Q: What does DFT-r2SCAN give for AsNOTh2 (P3m1)?
A: The unit cell volume is 99.75 Å³ and the number of atoms in the cell is 5.

Q: What does PET-OMat-S (machine-learned potential) give for silver diphosphide (AgP2) (P2_1/c)?
A: The unit cell volume (12 atoms) is 230.3 Å³ and the volume per atom is 19.19 Å³.

Q: What does PET-MAD-S 1.6 (machine-learned potential) give for GaMg2N4Sb (Pmn2_1)?
A: The unit cell volume (16 atoms) is 207.0 Å³.

Q: What does PET-OMat-S (machine-learned potential) give for Co4Fe5 (I4/mmm)?
A: The unit cell volume is 206.1 Å³, the number of atoms in the cell is 18 and the volume per atom is 11.45 Å³.

Task: estimate the DFT-PBE result for N2NaSb (R-3m).
Answer: unit cell volume (hexagonal axes) 160.2 Å³ and number of formula units Z 3

Task: estimate the DFT-r2SCAN result for BCr8 (P6_3mc).
Answer: unit cell volume 218.5 Å³ and number of formula units Z 2

Q: What does DFT-PBE give for GeHfO8TiZr (I-4)?
A: The unit cell volume (Z = 2) is 258.6 Å³.

Q: What does DFT-r2SCAN give for Ti2MnPd9 (P4/mmm)?
A: The unit cell volume is 177.7 Å³ and the number of formula units Z is 1.

Task: estimate the r2SCAN+rVV10 result for ClRhSe (P3m1).
Answer: unit cell volume (Z = 1) 61.95 Å³ and volume per atom 20.65 Å³

Q: What does DFT-r2SCAN give for InLa2NaTe4 (P2/m)?
A: The unit cell volume is 291.7 Å³, the number of atoms in the cell is 8 and the volume per atom is 36.46 Å³.

Q: What does DFT-r2SCAN give for LaCuSeS (P21/c)?
A: The unit cell volume is 348.0 Å³, the number of formula units Z is 4 and the volume per atom is 21.75 Å³.

Q: What does HSE06+D3 give for 1T-calcium diiodide?
A: The unit cell volume (Z = 1) is 126.6 Å³.

Task: estimate the PET-MAD-S 1.6 (machine-learned potential) result for TiTa2AlC2 (P63/mmc).
Answer: unit cell volume 155.2 Å³ and number of formula units Z 2

Task: estimate the r2SCAN+rVV10 result for CoH6ISr2 (R3m).
Answer: unit cell volume (hexagonal axes) 460.2 Å³ and number of atoms in the cell 30

Task: estimate the DFT-r2SCAN result for Cd5S2Te4Zn (P3m1).
Answer: unit cell volume 368.3 Å³, number of formula units Z 1 and volume per atom 30.69 Å³

Task: estimate the BEEF-vdW result for MgCd3SeS3 (Amm2).
Answer: unit cell volume (16 atoms) 426.2 Å³ and volume per atom 26.64 Å³

Q: What does DFT-r2SCAN give for Ruddlesden-Popper Ba2SnO4 (I4/mmm)?
A: The unit cell volume is 230.6 Å³ and the number of formula units Z is 2.

Task: estimate the DFT-r2SCAN result for SrCu2Zn10 (Fmmm).
Answer: unit cell volume 799.8 Å³, number of atoms in the cell 52 and volume per atom 15.38 Å³

Q: What does DFT-PBEsol give for CuNiTiW (P4mm)?
A: The unit cell volume (Z = 1) is 53.02 Å³.

Task: estimate the DFT-PBEsol result for Ga3In5N8 (Cmm2).
Answer: unit cell volume 442.8 Å³ and number of formula units Z 2

Q: What does MACE-MPA-0 (machine-learned potential) give for O5S5Sb4 (P-1)?
A: The unit cell volume is 319.4 Å³ and the number of formula units Z is 1.

Q: What does MACE-MPA-0 (machine-learned potential) give for Hf8In (I4/mmm)?
A: The unit cell volume (18 atoms) is 398.6 Å³.

Task: estimate the DFT-r2SCAN result for rock-salt lithium chloride (Fm-3m).
Answer: unit cell volume (Z = 4) 132.0 Å³

Task: estimate the PET-OMAD-S (machine-learned potential) result for Ta3C2Si (P63/mmc).
Answer: unit cell volume (12 atoms) 151.5 Å³

Q: What does DFT-r2SCAN give for Al5Ge (Cmmm)?
A: The unit cell volume (Z = 2) is 194.5 Å³.

Q: What does DFT-r2SCAN give for Mn3Nb2Si (P6_3/mmc)?
A: The unit cell volume is 162.3 Å³, the number of atoms in the cell is 12 and the volume per atom is 13.52 Å³.

Q: What does DFT (LDA) give for Ga2SSeTe (Cm)?
A: The unit cell volume is 246.9 Å³ and the number of atoms in the cell is 10.

Task: estimate the DFT-r2SCAN result for B2C2Yb (Pbcn).
Answer: unit cell volume 219.0 Å³ and number of formula units Z 4

Task: estimate the DFT-r2SCAN result for TaWMo2P4 (Pmm2).
Answer: unit cell volume (8 atoms) 118.3 Å³

Q: What does DFT-PBE give for lithium metaniobate (LiNbO3) (R3m)?
A: The unit cell volume (hexagonal axes, Z = 3) is 190.2 Å³ and the volume per atom is 12.68 Å³.

Task: estimate the PBE+D4 result for zinc-blende GaSb (F-43m).
Answer: unit cell volume (8 atoms) 231.0 Å³

Task: estimate the MACE-MPA-0+D3(BJ) (machine-learned potential) result for O8Si3Sn (C2).
Answer: unit cell volume 363.3 Å³ and number of formula units Z 2